Calculated properties

Compound  Space group  Functional  Result  measured
potassium sodium lanthanum bromide KNaLa2Br8  P2/m, no. 10  r2SCAN+rVV10  energy above hull 100 meV/atom; cohesive energy 3.94 eV/atom; density 3.74 g/cm³  -
As4Ca3Cr3O16  P21/c, no. 14  r2SCAN+U  energy above hull 142 meV/atom; density 3.88 g/cm³  -
columbite-type cadmium metavanadate  -  r²SCAN  energy above hull 22 meV/atom; cohesive energy 5.33 eV/atom; density 5.17 g/cm³  CdV2O6 (C2/m): density 4280 kg/m³
lithium lead plutonium bromide Li2PbPuBr8  P-1, no. 2  r2SCAN+rVV10  energy above hull 44 meV/atom; cohesive energy 3.29 eV/atom; density 4.91 g/cm³; formation energy with spin-orbit coupling -1.447 eV/atom  -
cubic spinel Zn2GeO4  Fd-3m  r²SCAN  energy above hull 44 meV/atom; cohesive energy 4.31 eV/atom; density 6.15 g/cm³  Zn2GeO4 (hexagonal, R-3): density 4.82 g/cm³
Ga2NpCl6  P42/mnm  r2SCAN+U  energy above hull 210 meV/atom; density 3.34 g/cm³  -
calcium cobalt ruthenium oxide CaCoRuO6  P312, no. 149  r2SCAN+U  energy above hull 72 meV/atom; density 4.60 g/cm³  -
RbSi3As3  Pbam  r2SCAN+rVV10  energy above hull 0.0 meV/atom; cohesive energy 3.82 eV/atom; density 3.60 g/cm³  -